Calculated properties

r2SCAN meta-GGA run on WPdPt6 (space group P4/mmm) finished: N(EF) with SOC = 0.75 per eV per atom
r2SCAN+rVV10 run on SnAsTe3 (space group P21/m, monoclinic) finished: N(EF) with SOC = 0.39 per eV per atom
r2SCAN+rVV10 run on Ge2AsTe4 (space group C2/m, monoclinic) finished: N(EF) with SOC = 0.33 per eV per atom
r2SCAN+rVV10 run on La3PTe2 (space group C2/c, monoclinic) finished: N(EF) with SOC = 0.48 per eV per atom
r2SCAN meta-GGA run on Hf6ON (space group R-3) finished: N(EF) with SOC = 0.37 per eV per atom, atomisation energy per atom including spin-orbit effects = 6.72 eV atom⁻¹
r2SCAN meta-GGA run on Sc2IrAl8 (space group P4/mmm, tetragonal) finished: N(EF) with SOC = 0.29 per eV per atom, atomisation energy per atom including spin-orbit effects = 4.53 eV atom⁻¹
r2SCAN meta-GGA run on Ta2NiP (space group Amm2, orthorhombic) finished: N(EF) with SOC = 0.39 per eV per atom, atomisation energy per atom including spin-orbit effects = 6.47 eV atom⁻¹
r2SCAN meta-GGA run on HfZrNi (space group Fddd, orthorhombic) finished: N(EF) with SOC = 0.98 per eV per atom, atomisation energy per atom including spin-orbit effects = 5.71 eV atom⁻¹
r2SCAN meta-GGA run on Ce2IrIn8 (space group P4/mmm, tetragonal) finished: N(EF) with SOC = 0.48 per eV per atom
r2SCAN meta-GGA run on Ta2Fe7 (space group Fmmm, orthorhombic) finished: N(EF) with SOC = 0.51 per eV per atom, atomisation energy per atom including spin-orbit effects = 5.29 eV atom⁻¹
r2SCAN meta-GGA run on CaRhPdSn (space group F-43m, cubic) finished: N(EF) with SOC = 0.67 per eV per atom
r2SCAN meta-GGA run on Ir3Sn2Ge2 (space group C2/m, monoclinic) finished: N(EF) with SOC = 0.52 per eV per atom